Simulation summary

- RbAsO$_{2}$ (Pbcm, no. 57), holes: HSE06 + spin-orbit coupling Seebeck coefficient at 300 K (doping 1e+18 per cm³) 733 μV/K, Seebeck coefficient at 300 K (doping 1e+19 per cm³) 535 μV/K, Seebeck coefficient at 300 K (doping 1e+20 per cm³) 338 μV/K, Seebeck coefficient at 300 K (doping 1e+21 per cm³) 153 μV/K
- EuThGe$_{2}$O$_{7}$ (C2, no. 5): DFT (r2SCAN) plasma frequency 0.53 eV, rms Fermi velocity 1.27 ×10⁵ m/s, resistivity times mean free path 468 ×10⁻¹⁶ Ω m², lowest plasma frequency 0.52 eV, highest plasma frequency 0.56 eV, resistivity times mean free path along best axis 428 ×10⁻¹⁶ Ω m²
- Ba2As (I4/mmm), +3% biaxial strain in the (100) plane: optB88-vdW density of states within about 0.2 eV of the Fermi level 0.611 states/eV per atom
- ZnCN$_{2}$ (I$\bar{4}$m2, no. 119): DFT (PBEsol) lowest optical phonon at the zone centre (negative if imaginary) 184.2 cm⁻¹, mean electronic relative permittivity 3.691, long-wavelength refractive index (mean over directions) 1.921, birefringence (extraordinary less ordinary index) 0.659
- C$_{7}$H$_{17}$Cl$_{3}$NOTa (P$\bar{1}$, no. 2): r²SCAN+rVV10 hole mass (at 19° from the normal to the ac plane) 3.2 m_e, hole mass (along c) 11 m_e
- La4ZnSe2S (P2/m): r²SCAN+rVV10 mean Bader basin volume (La) 24.1 Å³, mean Bader basin volume (Zn) 32.5 Å³, mean Bader basin volume (Se) 32.7 Å³, mean Bader basin volume (S) 29.3 Å³
- Sc$_{2}$FeCo$_{3}$ (R$\bar{3}$m, no. 166): DFT (r2SCAN) bulk modulus 138 GPa
- NaFeS$_{2}$ (C2/m, no. 12): r²SCAN+rVV10 distance to the next valence band of its spin 0.15 eV
- chalcopyrite MgSiAs$_{2}$, holes: PBEsol on HSE06 bands + spin-orbit coupling density of states mass of all valleys at 300 K 0.37 m_e, effective density of states at 300 K 0.55 ×10¹⁹ per cm³, modelled Seebeck coefficient at 1e18 per cm3 at 300 K 310 μV/K, modelled highest power factor at 300 K 11 μW/(cm K²), electronic permittivity 8.80, static permittivity 11.1
- Mo$_{3}$PtSe$_{8}$ (R$\bar{3}$, no. 148): DFT (PBEsol) lowest optical phonon at the zone centre (negative if imaginary) 84.59 cm⁻¹
- Cd$_{8}$SeTe$_{7}$ (Pmm2, no. 25): DFT (LDA) (remark: doubtful: it includes the strain energy of another functional's geometry) formation energy -0.36 eV/atom
- ZnSe2O5 (Pbcn), at 600 K: DFT (r2SCAN) lattice thermal conductivity (a) 1.4 W/(m K), lattice thermal conductivity (b) 1.2 W/(m K), lattice thermal conductivity (c) 1.3 W/(m K)
- PbGe (Pmm2, no. 25): DFT (r2SCAN) (remark: without LO-TO splitting) highest zone-center phonon frequency 216 cm-1
- Na$_{3}$Y$_{2}$InO$_{6}$ (C2/m, no. 12): DFT (r2SCAN) mean electron effective mass 0.44 m_e
- Sc$_{8}$O$_{3}$N$_{5}$ (R$\bar{3}$m, no. 166): DFT (r2SCAN) absorption of a small sphere in water (400 to 700 nm) 29 μm²/μm³, absorption of a small sphere in water (700 to 1350 nm) 19 μm²/μm³
- TaCo3 (I4/mmm): DFT (r2SCAN) permittivity at 633 nm (ε1) 14, permittivity at 633 nm (ε2) 32
- CuScS$_{2}$ (C2/m, no. 12): DFT (r2SCAN) mean Bader basin volume (Cu) 12.9 Å³, mean Bader basin volume (Sc) 10.0 Å³, mean Bader basin volume (S) 24.8 Å³
- Ga$_{2}$AlP$_{2}$Sb (I$\bar{4}$m2, no. 119): r²SCAN0 calculated smallest direct gap 2.080 eV
- YMgInTe$_{3}$ (Cmcm, no. 63): r²SCAN + spin-orbit coupling valence spin splitting 0.00 meV, valence spin splitting coefficient α 0.00 eV Å, conduction spin splitting 0.00 meV, conduction spin splitting coefficient α 0.00 eV Å
- CaVTeO$_{6}$ (P$\bar{3}$1c, no. 163): DFT (r2SCAN) rms displacement along one axis at 0 K (Ca) 0.050 Å, rms displacement along one axis at 0 K (V) 0.041 Å, rms displacement along one axis at 0 K (Te) 0.032 Å, rms displacement along one axis at 0 K (O) 0.056 Å
- Ba$_{2}$CuAuO$_{4}$ (P4/mmm, no. 123): hybrid DFT (HSE06) lowest optical phonon at the zone centre (negative if imaginary) 69.22 cm⁻¹
- Cu$_{2}$HgI$_{3}$Br (Cm, no. 8): r²SCAN+rVV10 energy above hull 22 meV/atom, cohesive energy 2.40 eV/atom, density 6.01 g/cm³, formation energy with spin-orbit coupling -0.273 eV/atom
- Ti$_{5}$Ta$_{3}$C$_{4}$ (R3m, no. 160): vdW-DF-cx (remark: doubtful: the average over energy may be far from the value at the Fermi level itself, and can even change the other way) density of states within about 0.4 eV of the Fermi level 0.671 states/eV per atom
- Co$_{3}$Sn$_{2}$S$_{2}$ (R$\bar{3}$m, no. 166): AM05 lattice constant a 5.280 Å, lattice constant c 12.973 Å; vs measured: a = 5.361 Å (rhombohedral, 180 K)